Within SevenNet-l3i5+D3(BJ) (machine-learned potential), In3GaN4 (space group P-43m) is found to have a unit cell volume of 117.1 Å³ and a number of atoms in the cell of 8.
Within LDA, NaCl-type zinc telluride is found to have a unit cell volume (8 atoms) of 174.0 Å³.
Within r2SCAN, Pb2Ta2O7 (lead pyrotantalate) (space group #36) is found to have a unit cell volume (Z = 4) of 622.6 Å³ and a volume per atom of 14.15 Å³.
Pd2Al (space group C2/m) was studied in PET-OMat-S (machine-learned potential), where its unit cell volume equals 177.6 Å³ and its number of atoms in the cell equals 12.
Within r2SCAN, MgAg2MnO4 (space group #10) is found to have a unit cell volume of 94.35 Å³ and a number of atoms in the cell of 8.
TiCuAl2 (space group #160) was studied in PET-OMat-S (machine-learned potential), where its unit cell volume (hexagonal axes, 12 atoms) equals 183.7 Å³.
Within OFR2, Ca3Re2O7 (space group I4/mmm) is found to have a unit cell volume of 300.2 Å³ and a number of atoms in the cell of 24.
Within PET-OMat-S (machine-learned potential), V2CrRh5 (space group #8) is found to have a unit cell volume of 434.4 Å³, a number of atoms in the cell of 32 and a volume per atom of 13.58 Å³.
Within PBEsol, Si4Sn3Ge (space group #1) is found to have a unit cell volume of 201.1 Å³ and a number of formula units Z of 1.
Cu2HgSe3 (space group #9) was studied in r2SCAN+rVV10, where its unit cell volume (24 atoms) equals 536.9 Å³.
Within PBEsol, GaIn2BN4 (space group #6) is found to have a unit cell volume (Z = 1) of 92.77 Å³ and a volume per atom of 11.60 Å³.
Ti2MoSi (space group #40) was studied in r2SCAN+SOC, where its unit cell volume equals 239.6 Å³, its number of formula units Z equals 4 and its volume per atom equals 14.98 Å³.